Simulation summary

formula	symmetry	functional	remark	result
Li2TlAsSe2S2	Fmm2	HSE06	-	unit-cell volume 777.0 Å³; number of formula units Z 4
rutile-type SiO2	-	PBE+D3(BJ)	-	unit-cell volume 47.18 Å³; number of atoms in the cell 6
AgCuAl2S4	I-42m	PBEsol	-	unit-cell volume 308.8 Å³; number of formula units Z 2
Sr2ZnSi	P21/m	r2SCAN	-	unit-cell volume 236.1 Å³; number of atoms in the cell 8
B1 CaTe	-	rVV10	-	unit-cell volume 262.5 Å³; number of atoms in the cell 8
Li4Al3H13	I-43m	r2SCAN	-	unit-cell volume 473.6 Å³; number of formula units Z 2
KZn3(CO3)4	R32	r2SCAN	-	unit-cell volume (hexagonal axes, 60 atoms) 641.4 Å³
BaPdHgPb2	P4/nmm	r2SCAN	-	unit-cell volume 286.1 Å³; number of atoms in the cell 10
hexagonal La2O3	-	PET-OMAD-S (machine-learned potential)	doubtful: it relaxed to a cell whose proportions differ from the given one's by over 8%	unit-cell volume 79.19 Å³; number of atoms in the cell 5
AlSb	-	PBE	-	unit-cell volume (Z = 4) 242.0 Å³
HfTiO4	P-4m2	MACE-MPA-0 (machine-learned potential)	-	unit-cell volume 64.26 Å³; number of atoms in the cell 6
VMnB3	Cmcm	r2SCAN	-	unit-cell volume (Z = 4) 160.2 Å³; volume per atom 8.010 Å³